DFT results

Formula, Space group, Method, Result
CoSO4, "I-4, No. 82", r2SCAN+U, unit cell volume 184.0 Å³; number of atoms in the cell 12
Sc2IrO6, P321, DFT (r2SCAN), unit cell volume (27 atoms) 315.6 Å³; volume per atom 11.69 Å³
In3Ag, "P6_3/mmc, No. 194", SevenNet-0 (machine-learned potential), unit cell volume 219.1 Å³; number of atoms in the cell 8
CaCu2AgZn2, P-3m1, HSE03, unit cell volume (6 atoms) 107.8 Å³; volume per atom 17.96 Å³
FeAl2V, "Cccm, No. 66", DFT (PBEsol), unit cell volume (16 atoms) 209.9 Å³; volume per atom 13.12 Å³
SnZnSSe, "R-3m, No. 166", HSE03, "unit cell volume (hexagonal axes, 24 atoms) 520.0 Å³; volume per atom 21.67 Å³"
Ga3In3Sb2As4, "Cm, No. 8", DFT (r2SCAN), unit cell volume (Z = 2) 660.4 Å³
SiGe3O8, P3m1, DFT (PBEsol), unit cell volume (12 atoms) 244.4 Å³
LaTlS4, "P4/nbm, No. 125", DFT (r2SCAN), unit cell volume (12 atoms) 306.1 Å³
Y4O6F2, "C2/m, No. 12", DFT (r2SCAN), unit cell volume 311.3 Å³; number of formula units Z 2; volume per atom 12.97 Å³
BiCsP2Se6, "P2_1, No. 4", r2SCAN+rVV10, unit cell volume 588.8 Å³; number of formula units Z 2
Zn5Hg2Se7, "I-4m2, No. 119", MACE-MPA-0+D3(BJ) (machine-learned potential), unit cell volume 688.3 Å³; number of atoms in the cell 28
ZnHg2MgTe4, "I-42m, No. 121", DFT (PBEsol), unit cell volume 519.0 Å³; number of atoms in the cell 16; volume per atom 32.44 Å³
Sr3RhC3P2N, Pm, PET-OMat-S (machine-learned potential), unit cell volume 438.1 Å³; number of formula units Z 2
LaYCoMnO6, P-1, DFT (r2SCAN), unit cell volume (Z = 2) 227.4 Å³
CdHg2ZnS4, R3m, r2SCAN+rVV10, "unit cell volume (hexagonal axes, 24 atoms) 571.1 Å³"